## S1 Se1 Tl1 Yb1 [R3m]
DFT (r2SCAN) results
unit cell volume (hexagonal axes, Z = 3): 319.1 Å³

## Br1 Cl3 Li4 [C2/m]
MACE-MPA-0 (machine-learned potential) results
unit cell volume: 291.4 Å³
number of atoms in the cell: 16
volume per atom: 18.21 Å³

## Ga4 Ge1 Pb4 S12 [P4̄2₁c]
B3LYP results
unit cell volume: 1118 Å³
number of atoms in the cell: 42

## neptunium tetrafluoride [I4₁/amd]
DFT (r2SCAN) results
unit cell volume: 321.6 Å³
number of formula units Z: 4

## Mg5 O7 Zn2 [C2/m]
DFT (r2SCAN) results
unit cell volume (Z = 2): 263.7 Å³

## Be1 Na2 S4 Sn1 [I4̄2m]
DFT (r2SCAN) results
unit cell volume: 321.3 Å³
number of atoms in the cell: 16

## In2B3As3Sb2 [Imm2]
PET-OMat-S (machine-learned potential) results
unit cell volume: 423.8 Å³
number of formula units Z: 2

## C2 Nb1 Si1 [P3m1]
DFT (PBE) results
unit cell volume (Z = 4): 198.3 Å³

## Ca3 Sr2 [Fdd2]
DFT (r2SCAN) results
unit cell volume: 1939 Å³
number of formula units Z: 8
volume per atom: 48.47 Å³

## cuprous chromite [R3̄m]
optB86b-vdW results
unit cell volume (hexagonal axes): 129.1 Å³
number of formula units Z: 3

## matlockite-type strontium fluoroiodide
hybrid DFT (HSE06) results
unit cell volume: 175.0 Å³
number of atoms in the cell: 6
volume per atom: 29.16 Å³

## xenon [P6₃/mmc]
rVV10 results
unit cell volume: 108.8 Å³
number of atoms in the cell: 2

## NaICl [P1]
DFT (r2SCAN) results
unit cell volume (Z = 2): 195.9 Å³
volume per atom: 32.66 Å³

## zinc-blende gallium arsenide [F4̄3m]
PET-OMat-S (machine-learned potential) results
unit cell volume (Z = 4): 190.6 Å³

## hcp lithium metal
SevenNet-l3i5 (machine-learned potential) results
unit cell volume: 40.18 Å³
number of atoms in the cell: 2

## Hf1 W1 [Pm3̄m]
MACE-MPA-0 (machine-learned potential) results
unit cell volume: 37.94 Å³
number of formula units Z: 1

## Hf3 O1 Zr1 [Pm3̄m]
BEEF-vdW results
unit cell volume (Z = 1): 92.52 Å³

## double perovskite Y₂CoMnO₆
DFT (PBEsol) results
unit cell volume: 212.2 Å³
number of atoms in the cell: 20

## Cd1 O4 Sn2 Zn1 [P4/mmm]
MACE-MPA-0 (machine-learned potential) results
unit cell volume: 117.6 Å³
number of formula units Z: 1

## Ag1 In1 Pd1 Zn1 [F4̄3m]
optB86b-vdW results
unit cell volume: 267.1 Å³
number of atoms in the cell: 16
volume per atom: 16.69 Å³

## H1 Li2 [Pbcn]
r2SCAN+rVV10 results
unit cell volume (12 atoms): 140.4 Å³

## Al1 Co1 Si1 [P2₁/m]
DFT (r2SCAN) results
unit cell volume (6 atoms): 80.34 Å³

## Bi1 Mg3 Y4 [R3̄m]
PET-MAD-S 1.6 (machine-learned potential) results
unit cell volume (hexagonal axes): 656.9 Å³
number of formula units Z: 3

## As1 Cu1 Si1 Zr1 [P4/nmm]
r2SCAN+rVV10 results
unit cell volume: 128.2 Å³
number of formula units Z: 2